Calculated properties

As measured, CdS (hexagonal, P63mc) has a shear modulus of 15 GPa (293 K, polycrystal average from single-crystal data) and a Young's modulus of 42 GPa (polycrystal, 293 K). According to PBEsol, cubic CdS (F4̄3m, no. 216) has a Hill shear modulus of 17.53 GPa, a modulus of elasticity (Hill average) of 48.05 GPa, a c11 of 74.87 GPa, a c12 of 55.34 GPa and a c44 of 25.92 GPa. According to MACE-MPA-0 (machine-learned potential), Pt3Ni3GeSi2 (Pm) has a Hill shear modulus of 41.83 GPa and a modulus of elasticity (Hill average) of 116.4 GPa.